Formula, Symmetry, Case, Functional, Remark, Elastic Debye temperature [K]
Sn2Ge3C, Imm2, -, PBEsol, -, 305.9
AlSiO3, P-31m, -, PBEsol, -, 793.7
Nb2CoIrSi2, P-4m2, 1 + 1 superlattice, PBEsol, -, 448.4
CdHfTiO5, Cmc21, -, MACE-MPA-0 (machine-learned potential), -, 387.1
CrAs2, Pnnm, -, r2SCAN, not the ground state; doubtful: it relaxed to a cell whose proportions differ from the given one's by over 8%, 388.6
AgK5O2Po, P4/mmm, -, LDA, -, 203.3
Pb2Mg2PAs3, C2, -, PBEsol, -, 203.8
Rh5Sb3, Cmmm, -, PBEsol, -, 227.5
InAu2Gd2, P4/mbm, -, PBEsol, -, 197.4
ScLu2Li3S6, P-31m, -, PBEsol, -, 344.9
Sc4Ru2LiCu, P4/mmm, 1 + 1 superlattice, PBEsol, -, 354.3
NiRuMo2, P4/mmm, -, HSE06, -, 491.8
Co2Cr, Pnma, -, PBEsol, -, 635.3